DFT results

crystal  space group  case  method  remark  result
AlPS4 (aluminum thiophosphate)  P-42c  evaluated at temperature T = 300 K  r2SCAN+rVV10  -  size of cubic forces relative to harmonic forces in per cent for classical thermal motion 15; four-phonon scattering as a percentage of all scattering of heat-carrying phonons 22; coherence contribution to lattice thermal conductivity in percent 8
Cu2BeGeS4  I-4  -  the study of doping limits (r2SCAN+rVV10, against HSE06's band edges)  -  p-type Fermi level limit above Ev 0.07 eV; n-type dopability limit below the conduction-band minimum (CBM) 1.04 eV
wurtzite ZnO  P63mc  Cl on O's site next to Cu on Zn's site  HSE  -  ε(1+/0) − Ev 2.06 eV; Ec − ε(1+/0) 0.47 eV
Zn2(N3)N  Pna21  -  r²SCAN  -  B0 72 GPa
Aurivillius-phase strontium bismuth niobate  Cmc21  -  HSE  -  ΔHf -2.32 eV atom⁻¹
LiAlSn2O6  Pmm2  -  revTPSS  -  computed electronic band gap 0.18 eV
Sc2O2Te  I4/mmm  -  r²SCAN  -  ΔHf -3.00 eV atom⁻¹
CaAuAl  Pnma  (101) surface, ending in CaAu over Ca  r²SCAN  -  perpendicular relaxation of the outermost gold atoms away from the slab's central plane -0.31 angstrom; perpendicular relaxation of the outermost calcium atoms away from the slab's central plane 0.01 angstrom
single-layer ZrS3 in contact with Ta(111)  -  -  r2SCAN+rVV10  the sheet didn't stay whole  rigid work of separation 6.58 J m⁻²; interlayer distance 1.28 angstrom; WF of the contact 3.86 eV; shift of the vacuum level caused by the 2D overlayer 0.748 eV
OsSb4  C2221  -  GGA-PBEsol  -  B0 96 GPa
Sr2Zr7O16  R-3  -  HSE  -  lattice thermal conductivity along the most conductive direction at 300 K from the Boltzmann transport equation with HSE06 6.40 W/m-K
monoclinic Cr3Se4  -  (001) facet, terminated by Cr over Se and, on the other side, terminated by Se over Cr  r²SCAN  -  mean surface excess energy per unit area 0.87 J m⁻²; average isotropic surface stress (positive = tensile) 0.9 N/m
Na4Np3VS8  R-3m  -  r²SCAN  -  vanadium electric field gradient (Vzz) -0.82 ×10²¹ V/m²; asymmetry parameter of the electric field gradient at V 0.00; absolute value of eQV_zz/h at the vanadium nucleus 1.04 MHz; highest nuclear quadrupole resonance frequency of vanadium 0.222 MHz
a-Nb0.9Ga0.1O2.4/4H-SiC heterojunction  -  -  r2SCAN with hybrid band edges  a learned potential made the glass  valence-band offset ΔEv (hole barrier) 2.453 eV
GdAl2  Fd-3m  -  r²SCAN  -  ωp 3.74 eV; r.m.s. Fermi speed 5.70 ×10⁵ m/s; interconnect figure of merit ρλ 20.9 ×10⁻¹⁶ Ω m²; current spin polarization -37 %
TaRu5Si4  P4/mmm  (101) surface, 11.4 Å film  HSE  -  computed electronic band gap 0.00 eV